Simulation summary

* Sn$_{3}$HgSbP (#11): r2SCAN+rVV10 color coordinate L* 85, CIELAB a* -1, b* coordinate in CIELAB colour space 0.00, CIELAB chroma 1
* Sc$_{3}$Rh$_{2}$Al intermetallic (#123): r²SCAN color coordinate L* 75, CIELAB a* 1, b* coordinate in CIELAB colour space 6, CIELAB chroma 7
* LaMgZn (P-6m2): r²SCAN color coordinate L* 86, CIELAB a* -5, b* coordinate in CIELAB colour space 8, CIELAB chroma 9
* BaAuSn$_{2}$Ge (barium gold tin germanide) (#107): r²SCAN color coordinate L* 82, CIELAB a* -1, b* coordinate in CIELAB colour space 1, CIELAB chroma 2
* Hf$_{6}$C$_{2}$N$_{3}$ (#162): r²SCAN color coordinate L* 72, CIELAB a* 0.00, b* coordinate in CIELAB colour space 5, CIELAB chroma 5
* B20 AlPt (#198): r²SCAN color coordinate L* 75, CIELAB a* 2, b* coordinate in CIELAB colour space -1, CIELAB chroma 2
* La3Ni4Al4 (I-43m): r²SCAN color coordinate L* 78, CIELAB a* 0.00, b* coordinate in CIELAB colour space 2, CIELAB chroma 3
* Ru3Pt2 (C2/m): r²SCAN color coordinate L* 91, CIELAB a* 0.00, b* coordinate in CIELAB colour space 2, CIELAB chroma 2
* Sc4Pd3Zn2 (C2/m): r²SCAN color coordinate L* 72, CIELAB a* 4, b* coordinate in CIELAB colour space 3, CIELAB chroma 5
* Hf3Rh4Ge2Si2 (Immm): r²SCAN color coordinate L* 76, CIELAB a* 0.00, b* coordinate in CIELAB colour space 0.00, CIELAB chroma 1
* Mg2CuIn (P63/mmc): r²SCAN color coordinate L* 89, CIELAB a* -3, b* coordinate in CIELAB colour space -3, CIELAB chroma 4
* Sr3La3ScTe8 (R-3m): r2SCAN+rVV10 color coordinate L* 54, CIELAB a* -3, b* coordinate in CIELAB colour space -13, CIELAB chroma 13
* TiTcBe4 (F-43m): r²SCAN color coordinate L* 81, CIELAB a* 1, b* coordinate in CIELAB colour space 1, CIELAB chroma 1
* Sr2ScPt7P3 (I-4m2): r²SCAN color coordinate L* 78, CIELAB a* -2, b* coordinate in CIELAB colour space 9, CIELAB chroma 9
* MnPtCu$_{2}$ intermetallic (#123): r²SCAN color coordinate L* 85, CIELAB a* -2, b* coordinate in CIELAB colour space 7, CIELAB chroma 7
* ScAgIn intermetallic (#187): r²SCAN color coordinate L* 77, CIELAB a* 3, b* coordinate in CIELAB colour space 11, CIELAB chroma 11
* Nb$_{6}$PtSb (niobium platinum antimonide) (#200): r²SCAN color coordinate L* 84, CIELAB a* 2, b* coordinate in CIELAB colour space 2, CIELAB chroma 3
* CoNiZnAl (F-43m): r²SCAN color coordinate L* 79, CIELAB a* 2, b* coordinate in CIELAB colour space 11, CIELAB chroma 11
* Sc4PdZnAl2 (R-3m): r²SCAN color coordinate L* 75, CIELAB a* 0.00, b* coordinate in CIELAB colour space 5, CIELAB chroma 5
* La2Ag5Zn5 (Pmmm): r²SCAN color coordinate L* 85, CIELAB a* -2, b* coordinate in CIELAB colour space 11, CIELAB chroma 11
* Sr2In5Ga3 (P-4m2): r²SCAN color coordinate L* 82, CIELAB a* 1, b* coordinate in CIELAB colour space -4, CIELAB chroma 5
* Ir$_{7}$Pt intermetallic (#225): r²SCAN color coordinate L* 89, CIELAB a* 1, b* coordinate in CIELAB colour space 0.00, CIELAB chroma 1
* Hg$_{2}$Tl$_{7}$ intermetallic (#164): r²SCAN color coordinate L* 91, CIELAB a* -4, b* coordinate in CIELAB colour space 8, CIELAB chroma 9
* Mg$_{4}$Au$_{3}$Sn intermetallic (#166): r²SCAN color coordinate L* 95, CIELAB a* -1, b* coordinate in CIELAB colour space 3, CIELAB chroma 4